Au5Ni4 in I4/mmm; DFT-PBEsol; cell volume 253.9 Å³; number of formula units Z 2
monoclinic Cs₄RhO₅ in No. 11; DFT (r2SCAN); cell volume (20 atoms) 468.2 Å³
LaCrO3 in Pm-3m; DFT-PBEsol (remark: not the ground state); cell volume (Z = 1) 57.03 Å³
Zr2Ni3O8 in C2/c; PBE+U; cell volume 574.1 Å³; number of atoms in the cell 52; volume per atom 11.04 Å³